First-principles data

[PBEsol] HgPdTl2F6 [C2/m]: cell volume V = 348.4 Å³, number of atoms in the cell = 20, volume per atom = 17.42 Å³
[PET-MAD-S 1.6 (machine-learned potential)] IrLaSb2 [P4/nmm]: cell volume V (8 atoms) = 199.1 Å³, volume per atom = 24.89 Å³
[r²SCAN+rVV10] Hg3As4O12I2 [C2/m]: cell volume V = 664.0 Å³, number of formula units Z = 2
[r²SCAN] Sr2NiAs3 [Fmmm]: cell volume V (48 atoms) = 1147 Å³
[SevenNet-0+D3(BJ) (machine-learned potential)] alpha-cristobalite GeO2 [P4_12_12]: cell volume V (Z = 4) = 173.8 Å³
[r²SCAN] MnMgCs2F6 [P4/mmm]: cell volume V (Z = 1) = 153.8 Å³
[PBEsol] Bi4Al3In [P3m1]: cell volume V = 267.3 Å³, number of formula units Z = 1
[r²SCAN] Zn3Al [P-1]: cell volume V = 59.66 Å³, number of formula units Z = 1
[PBEsol] In4AuAg5Sb4 [P-1] (remark: doubtful: the cells may differ in a second way, such as a distortion that only some of them made, so their differences needn't come from the stated change): cell volume V = 326.2 Å³, number of atoms in the cell = 14
[HSE06] BiGaNi2Hf2 [I-42d]: cell volume V (24 atoms) = 433.9 Å³
[PBEsol] ScHf3As2 [P-4m2]: cell volume V = 110.4 Å³, number of formula units Z = 1, volume per atom = 18.40 Å³
[r²SCAN] CoNiAgO4 [P-1]: cell volume V (Z = 2) = 154.8 Å³
[RPBE] CuAl2Mo2 [I4mm]: cell volume V (10 atoms) = 149.4 Å³
[PBE] B2 AlRh: cell volume V (Z = 1) = 27.03 Å³
[PET-MAD-S 1.6 (machine-learned potential)] LaBaF5 [C2/c]: cell volume V = 460.9 Å³, number of atoms in the cell = 28, volume per atom = 16.46 Å³
[BLYP] BiSbTeSe2 [R3m] (remark: it relaxed far from the starting structure): cell volume V (hexagonal axes) = 738.4 Å³, number of atoms in the cell = 15, volume per atom = 49.23 Å³